DFT results

crystal & space group & theory & remark & result \\
\hline
CoCu$_{4}$ & C2/m & DFT (r2SCAN) & another spin order may be lower & magnetic moment per formula unit 1.84 μB \\
Zr2ZnGa7 & Immm & DFT (PBE) & - & total magnetic moment per formula unit 0.00 μB \\
RbCa7W7ReO32 & P2 & r2SCANh & - & net moment 0.00 μB/formula unit \\
Ta2MnRu3 & P4/mmm & DFT (r2SCAN) & other calculations of this phase find no net moment & net magnetic moment 4.61 μB per formula unit \\
SrRu$_{2}$O$_{4}$ & Cmmm & DFT (r2SCAN) & - & net moment 0.00 μB/formula unit \\
Fe6Co2PdPtNi2 & Cm & GAM & another spin order may be lower & magnetic moment per formula unit 22.60 μB \\
sodium cyanate & R3m & DFT (r2SCAN) & - & total magnetic moment 0.00 μB per formula unit \\
CuTiTaO$_{5}$ & C2/m & DFT (r2SCAN) & - & magnetic moment per formula unit 0.00 μB \\
BaICl & P4/nmm & r2SCAN+rVV10 & - & total magnetic moment 0.00 μB per formula unit \\
Tb$_{2}$Ni$_{2}$Zn & Immm & DFT (r2SCAN) & 4f moments left out & total magnetic moment 0.00 μB per formula unit \\
CaCo$_{2}$O$_{4}$ & Fd-3m & r2SCAN+U & - & net moment 0.00 μB/formula unit \\
AgCuF$_{5}$ & P-1 & DFT (r2SCAN) & - & total moment μ$_{tot}$ 0.00 μB per formula unit \\
Ho$_{3}$NiPt$_{2}$Ge$_{3}$ & P-62m & DFT (PBE) & 4f moments left out & net magnetic moment 0.00 μB per formula unit \\
RaPaO2N & P4/mbm & DFT (r2SCAN) & - & total magnetic moment 0.00 μB/formula unit \\
K4LiPu3O8 & R-3m & DFT (r2SCAN) & - & net magnetic moment 13.00 μB per formula unit \\
La17GdO24Cl6 & P2/m & DFT (r2SCAN) & the magnetic order is undecided & total moment μ$_{tot}$ 7.00 μB per formula unit \\
CoPt2NiAl4 & I4mm & DFT (PBEsol) & another spin order may be lower & total magnetic moment 0.59 μB/formula unit \\
CuMgGaTe$_{3}$ & C222$_{1}$ & hybrid DFT (HSE06) & - & magnetic moment 0.00 μB/formula unit \\
TiNbVSn & F-43m & DFT (PBEsol) & - & magnetic moment 0.17 μB per formula unit \\
Bi$_{3}$O$_{3}$SBr & Pmn2$_{1}$ & r2SCAN+D4 & - & total magnetic moment per formula unit 0.00 μB \\
Pt$_{2}$Au$_{2}$ZrO$_{5}$ & C2/m & DFT (r2SCAN) & - & magnetic moment per formula unit 0.00 μB \\
ReFeB$_{2}$ & Amm2 & hybrid DFT (HSE06) & another spin order may be lower & magnetic moment 3.15 μB/formula unit \\
Nd$_{5}$Se$_{7}$ & C2/m & DFT (r2SCAN) & 4f moments left out & magnetic moment 0.00 μB/formula unit \\
Ra3Pd2Hg4 & P-62m & DFT (r2SCAN) & - & total magnetic moment 0.00 μB/formula unit \\
Sn$_{2}$CrMoS$_{8}$ & P3m1 & r2SCAN+rVV10 & not the ground state & net moment per formula unit 2.04 μB \\
Co$_{4}$AmO$_{8}$ & C2/m & r2SCAN+U & - & total spin moment per formula unit 5.00 μB \\
Ni$_{5}$Ge & Cmmm & vdW-DF-cx+SOC & - & total magnetic moment 0.68 μB/formula unit \\
rubidium orthoborate & P-62m & rev-vdW-DF2 & - & total magnetic moment 0.00 μB per formula unit \\
LiTl$_{2}$VCl$_{6}$ & P-3m1 & r2SCAN+U+rVV10 & - & magnetic moment per formula unit 0.00 μB \\
L10 NiFe & - & DFT (PBEsol) & - & magnetic moment 3.14 μB/formula unit \\
Mo2MnFe & P4/mmm & vdW-DF-C09 & another spin order may be lower & net moment 2.03 μB/formula unit \\
Ag$_{2}$CoV$_{2}$S$_{6}$ & C2/m & DFT (r2SCAN) & - & net moment per formula unit 3.00 μB \\